{"formula": "CoZrSbO6", "sg": "P42nm", "case": "absolute temperature 600 K", "xc": "r2SCAN+U", "median free path (heat carriers) [nm]": 12, "median speed (heat carriers) [km/s]": 3.6, "median lifetime (heat carriers) [ps]": 3.5}
{"formula": "6H-Ba3NiRu2O9", "case": "absolute temperature 600 K", "xc": "r2SCAN+U", "median free path (heat carriers) [nm]": 11, "median speed (heat carriers) [km/s]": 2.7, "median lifetime (heat carriers) [ps]": 4.0}
{"formula": "InSbTe3", "sg": "R3m", "case": "absolute temperature 300 K", "xc": "r2SCAN+rVV10", "median free path (heat carriers) [nm]": 10, "median speed (heat carriers) [km/s]": 1.4, "median lifetime (heat carriers) [ps]": 6.3}
{"formula": "TiPt8", "sg": "I4/mmm", "case": "absolute temperature 600 K", "xc": "r²SCAN", "median free path (heat carriers) [nm]": 6.9, "median speed (heat carriers) [km/s]": 1.8, "median lifetime (heat carriers) [ps]": 3.2}
{"formula": "Ag2ZnSiTe4", "sg": "I-4", "case": "absolute temperature 300 K", "xc": "r2SCAN+rVV10", "median free path (heat carriers) [nm]": 36, "median speed (heat carriers) [km/s]": 1.5, "median lifetime (heat carriers) [ps]": 22}
{"formula": "Pt2SnSe6", "sg": "C2/m", "case": "absolute temperature 600 K", "xc": "r2SCAN+rVV10", "median free path (heat carriers) [nm]": 42, "median speed (heat carriers) [km/s]": 2.3, "median lifetime (heat carriers) [ps]": 16}
{"formula": "Ba2GeTe5", "sg": "Cm", "case": "absolute temperature 300 K", "xc": "r2SCAN+rVV10", "median free path (heat carriers) [nm]": 6.4, "median speed (heat carriers) [km/s]": 1.4, "median lifetime (heat carriers) [ps]": 4.2}
{"formula": "FeAsP", "sg": "Pmn21", "case": "absolute temperature 600 K", "xc": "r²SCAN", "median free path (heat carriers) [nm]": 27, "median speed (heat carriers) [km/s]": 3.4, "median lifetime (heat carriers) [ps]": 7.7}